First-principles data

Calculations on NaLi2US4 (space group I-4m2) with r2SCAN yield an average volume per atom of 20.0 Å³ per atom.
Calculations on ordered Ge0.4Si0.6 (space group Imm2) with r2SCAN yield an average volume per atom of 21.1 Å³ per atom.
Calculations on CoNi (space group R-3m) with r2SCAN yield an average volume per atom of 10.6 Å³ per atom.
With PET-MAD-S 1.6 (machine-learned potential), we obtain for RuW2N3 (space group R32) an average volume per atom of 10.0 Å³ per atom.
With CHGNet 0.3.0 (machine-learned potential), we obtain for TaMo5 (space group P2/m) (-2% uniaxial strain along [100]) an average volume per atom of 16.2 Å³ per atom.
Calculations on Ru2Ir4CoCu (space group C222) with HSE06 (remark: doubtful) yield an average volume per atom of 13.4 Å³ per atom.
With r2SCAN, we obtain for Ca3Co5Al2Si5 (space group Pmm2) an average volume per atom of 15.6 Å³ per atom.
Calculations on NaSnI3 (space group Cmc2_1) with HSE06+D3 yield an average volume per atom of 36.7 Å³ per atom.
With HSE06+D3(BJ), we obtain for HfSe2Cl2 (space group P-1) an average volume per atom of 24.0 Å³ per atom.
With rVV10, we obtain for Zr2SnS5Te (space group P1) an average volume per atom of 25.6 Å³ per atom.
With r2SCAN, we obtain for Ti11GeSi4 (space group I422) an average volume per atom of 15.7 Å³ per atom.
With r2SCAN, we obtain for Sr2ZnRhO5 (space group Cmc2_1) an average volume per atom of 13.0 Å³ per atom.